La2Pt4GaGe3 [P-4m2] / r2SCAN / density: 11.5 g/cm³
Cu2Cd3P10 [R3m] / r2SCAN / density: 4.43 g/cm³ / energy above competing phases: 1 meV/atom / cohesive energy: 3.18 eV/atom
Na3Ni2O6 [C2/m] / r2SCAN / density: 4.21 g/cm³ / energy above competing phases: 144 meV/atom / cohesive energy: 3.82 eV/atom / states at Fermi level: 0.41 per eV per atom
Lu6Al2CO [P4/mmm], (2,2) superlattice / r2SCAN / density: 9.295 g/cm³ / mean distance to the nearest neighbour: 2.507 Å / lattice constant a: 4.667 Å / lattice constant c: 18.57 Å / mean distance from O to its 6 nearest neighbours: 2.322 Å / mean distance from C to its 6 nearest neighbours: 2.337 Å
Al3BN4 [I-42m] / r2SCAN / density: 3.34 g/cm³ / energy above competing phases: 213 meV/atom / cohesive energy: 5.87 eV/atom
Ni2Bi [Pnma] / r2SCAN+rVV10 / density: 11.91 g/cm³ / energy above competing phases: 227 meV/atom / cohesive energy: 3.90 eV/atom / states at Fermi level: 0.71 per eV per atom
amorphous Ni61Si39 / r2SCAN (remark: a learned potential made the glass) / density: 6.90 g/cm³
Cd3ZnTe4 [I-42m] / r2SCAN+rVV10 / density: 5.73 g/cm³ / energy above competing phases: 4 meV/atom / cohesive energy: 2.46 eV/atom
Ti12GeW2O32 [C2] / r2SCAN+rVV10 / density: 4.72 g/cm³ / energy above competing phases: 37 meV/atom / cohesive energy: 6.71 eV/atom
Pd6Sn2Si [P-62m] / r2SCAN / density: 10.37 g/cm³ / energy above competing phases: -25 meV/atom / cohesive energy: 4.59 eV/atom / states at Fermi level: 0.20 per eV per atom
PbTbCuSe3 [Pnma] / r2SCAN+rVV10 / density: 7.71 g/cm³ / energy above competing phases: -7 meV/atom [experiment: PbTbCuSe3 (orthorhombic): density = 7.651 g/cm³ (calculated from X-ray cell)]
amorphous Fe62B19Co19 / r2SCAN (remark: a learned potential made the glass) / density: 7.58 g/cm³
PbMg3Zn2Se6 [Cm] / r2SCAN / density: 4.919 g/cm³ / mean distance to the nearest neighbour: 2.533 Å / lattice constant a: 14.76 Å / lattice constant b: 4.167 Å / lattice constant c: 10.83 Å / β of the conventional cell: 116.3 °
bayerite Al(OH)3 / r2SCAN+D4 / density: 2.58 g/cm³ / energy above competing phases: 13 meV/atom [experiment: Al(OH)3 (gibbsite, P21/c): density = 2.43 g/cm³]
SrZn2MoN4 [I-42m] / r2SCAN / density: 5.72 g/cm³ / energy above competing phases: 41 meV/atom / cohesive energy: 4.26 eV/atom
ZrSn2Se4 [Pbam] / r2SCAN+rVV10 / density: 5.36 g/cm³ / energy above competing phases: 37 meV/atom / cohesive energy: 4.28 eV/atom
La4SnTe3 [I4/mmm] / r2SCAN / density: 6.31 g/cm³ / energy above competing phases: -3 meV/atom / cohesive energy: 4.89 eV/atom / states at Fermi level: 0.46 per eV per atom
K3NaCa(CN2)3 [R-3m] / r2SCAN / density: 2.34 g/cm³ / energy above competing phases: -14 meV/atom / cohesive energy: 4.84 eV/atom
BiNiO3 [R3] / r2SCAN+U / density: 8.51 g/cm³ / energy above competing phases: 37 meV/atom
La2NiPt3Al4 [P-4m2] / r2SCAN (remark: elastically unstable) / density: 8.94 g/cm³
SrNiP [P-6m2] / r2SCAN / density: 4.95 g/cm³ / energy above competing phases: 51 meV/atom / cohesive energy: 4.23 eV/atom / states at Fermi level: 0.53 per eV per atom
HfTiCN [R3m] / r2SCAN / density: 9.55 g/cm³ / energy above competing phases: 53 meV/atom / cohesive energy: 7.35 eV/atom / states at Fermi level: 0.30 per eV per atom
YCdIn [P-3m1] / r2SCAN / density: 6.94 g/cm³ / energy above competing phases: 45 meV/atom / states at Fermi level: 0.19 per eV per atom
BiAt3 [R-3] / rev-vdW-DF2 / density: 7.665 g/cm³ / mean distance to the nearest neighbour: 3.184 Å / lattice constant a: 7.723 Å / lattice constant c: 21.11 Å / mean distance from the Bi site to its 6 nearest neighbours: 3.197 Å
Ti6Cr6Ge3SiSb2 [P21/m] / r2SCAN / density: 6.23 g/cm³ / energy above competing phases: 92 meV/atom / cohesive energy: 4.28 eV/atom / states at Fermi level: 0.54 per eV per atom
Zr10In3Sb3 [P-62m] / r2SCAN / density: 7.42 g/cm³ / energy above competing phases: 4 meV/atom / cohesive energy: 5.09 eV/atom / states at Fermi level: 0.48 per eV per atom
amorphous Fe82B13C5 / r2SCAN (remark: a learned potential made the glass) / density: 7.368 g/cm³ / mean coordination: 12.1 / mean bond length: 2.489 Å / formation energy: 0.093 eV/atom
Sn3Ta2O6 [P63/mcm] / r2SCAN+rVV10 / density: 7.40 g/cm³ / energy above competing phases: 174 meV/atom / cohesive energy: 6.13 eV/atom / states at Fermi level: 0.17 per eV per atom
Ca5Sn2Bi [I4/mcm] / r2SCAN+rVV10 / density: 4.28 g/cm³ / energy above competing phases: -3 meV/atom / cohesive energy: 3.44 eV/atom
Zr8C4N3 [P4332] / r2SCAN+rVV10 / density: 6.74 g/cm³ / energy above competing phases: -1 meV/atom / cohesive energy: 7.66 eV/atom / states at Fermi level: 0.27 per eV per atom
CsFeSi2O6 [P1] / r2SCAN+U / density: 3.41 g/cm³
Sr3MgO [Pm-3m] / r2SCAN / density: 3.37 g/cm³ / energy above competing phases: 70 meV/atom / cohesive energy: 3.14 eV/atom / states at Fermi level: 0.72 per eV per atom